When Ni9CuAg2 in C2/m is calculated with DFT-r2SCAN (remark: another spin order may be lower), the magnetic moment is 6.29 μB/formula unit. When GaAlSb2 in R3m is calculated with DFT-r2SCAN, the magnetic moment is 0.00 μB/formula unit. When BiCdS2Cl in Pnma is calculated with DFT-r2SCAN, the magnetic moment is 0.00 μB/formula unit. We ran DFT-r2SCAN on Li2Mg3SnP4 in P-42m and found that its magnetic moment is 0.00 μB/formula unit. We ran r²SCAN+U+rVV10 on Cs4MnSbCl12 in P4/mmm and found that its magnetic moment is 0.00 μB/formula unit. When Sc4Rh7Ge6 in Im-3m is calculated with DFT-r2SCAN, the magnetic moment is 0.00 μB/formula unit. When K2AgTaS4 in Fddd is calculated with HSEsol, the magnetic moment is 0.00 μB/formula unit. We ran DFT-r2SCAN on AcCrPoO6 in P-31c and found that its magnetic moment is 0.00 μB/formula unit. We ran DFT-r2SCAN on CsPd4As2 in R-3m and found that its magnetic moment is 0.00 μB/formula unit. When Fe4Co3PdB4 in Amm2 is calculated with DFT-r2SCAN (remark: another spin order may be lower), the magnetic moment is 13.30 μB/formula unit. When PbV2O6 in Pnma is calculated with DFT-r2SCAN, the magnetic moment is 0.00 μB/formula unit. When Mn2Cr4TeSe7 in R3m is calculated with DFT-r2SCAN, the magnetic moment is 22.00 μB/formula unit. When Mg14CuCoO16 in P4/mmm is calculated with DFT-PBEsol (remark: doubtful: a reported test of magnetic order or of stability may not show what is said of it; another spin order may be lower), the magnetic moment is 2.92 μB/formula unit. When Fe5Ni3 in C222 is calculated with DFT (LDA) (remark: another spin order may be lower), the magnetic moment is 14.81 μB/formula unit. When BaLa2O4 in Fd-3m is calculated with DFT-r2SCAN, the magnetic moment is 0.00 μB/formula unit. We ran r²SCAN+rVV10 on Ga2AlAsTe3 in Pc and found that its magnetic moment is 0.00 μB/formula unit.